Q: What does r2SCAN give for shandite Rh₃Tl₂S₂?
A: The unit cell volume (hexagonal axes) is 394.6 Å³, the number of atoms in the cell is 21 and the volume per atom is 18.79 Å³.

Q: What does r2SCAN give for Zr₉B₁₀N₄ [P6̄m2]?
A: The cell volume V (Z = 1) is 250.9 Å³.

Q: What does OFR2 give for A15 Nb3Si [Pm-3n]?
A: The unit cell volume is 130.3 Å³ and the number of atoms in the cell is 8.

Task: estimate the PBE result for CaMnSi [P4/nmm].
Answer: unit cell volume 120.2 Å³, number of formula units Z 2 and volume per atom 20.03 Å³

Task: estimate the MACE-MPA-0 (machine-learned potential) result for Sr₂LaTaO₆ [R3̄].
Answer: volume of the conventional unit cell (hexagonal axes) 468.4 Å³ and number of atoms in the cell 30

Q: What does LDA give for TaCo₂Al [P4/mmm]?
A: The unit-cell volume is 48.41 Å³ and the number of atoms in the cell is 4.

Task: estimate the HSEsol result for CsPaSe₃ [P6₃/mmc].
Answer: unit-cell volume 357.3 Å³ and number of atoms in the cell 10

Task: estimate the MACE-MPA-0 (machine-learned potential) result for FeCoNi [P3m1].
Answer: unit cell volume 33.94 Å³ and number of formula units Z 1

Task: estimate the PBE result for HoIr₂BeSi [I4mm].
Answer: conventional cell volume (Z = 2) 157.0 Å³

Task: estimate the PBEsol result for Mg2SnZn2Te5 [I-4m2].
Answer: unit cell volume 661.4 Å³ and number of atoms in the cell 20

Task: estimate the PET-MAD-S 1.6 (machine-learned potential) result for MgLaPt2Al2 [P-3m1].
Answer: unit cell volume 117.3 Å³, number of formula units Z 1 and volume per atom 19.56 Å³

Task: estimate the r2SCAN+rVV10 result for SnS [Ama2].
Answer: cell volume 195.3 Å³, number of atoms in the cell 8 and volume per atom 24.41 Å³

Task: estimate the LDA result for Sn₂CSi [P4̄m2].
Answer: volume of the conventional unit cell 81.91 Å³ and number of atoms in the cell 4

Q: What does r2SCAN give for ScPt₅Si [P4/mmm]?
A: The cell volume (Z = 1) is 109.5 Å³ and the volume per atom is 15.65 Å³.

Q: What does r2SCAN give for Mg₃NbSbO₈ [R3m]?
A: The volume of the conventional unit cell (hexagonal axes, Z = 3) is 465.7 Å³.

Q: What does PBEsol give for ordered HgS₀.₂₅Se₀.₅Te₀.₂₅ [R3m]?
A: The cell volume V (hexagonal axes) is 702.8 Å³, the number of atoms in the cell is 24 and the volume per atom is 29.29 Å³.

Q: What does MS0 give for Nb₁₂AlSi₅C₆ [P6̄2m]?
A: The conventional cell volume is 333.7 Å³ and the number of atoms in the cell is 24.

Task: estimate the r2SCAN+rVV10 result for CsAgF₆ [R3̄].
Answer: cell volume V (hexagonal axes) 397.4 Å³ and number of atoms in the cell 24

Task: estimate the r2SCAN result for YRuIn [Pnma].
Answer: volume of the unit cell (12 atoms) 253.2 Å³

Q: What does MACE-MPA-0 (machine-learned potential) give for Fe₃Co₂Ni [P4/mmm]?
A: The cell volume V is 70.25 Å³ and the number of atoms in the cell is 6.

Q: What does r2SCAN+D3(BJ) give for HfNbCN [R3m]?
A: The volume of the unit cell (hexagonal axes) is 136.8 Å³ and the number of atoms in the cell is 12.

Q: What does PBEsol give for HfZnIn [P63/mmc]?
A: The unit-cell volume (Z = 2) is 111.5 Å³.

Task: estimate the PBEsol result for InSnO₃ [P3̄1m].
Answer: unit cell volume (Z = 2) 171.5 Å³ and volume per atom 17.15 Å³

Q: What does r2SCAN give for Au₂InSn₂Si₃ [P3̄m1]?
A: The unit cell volume (80 atoms) is 1804 Å³ and the volume per atom is 22.55 Å³.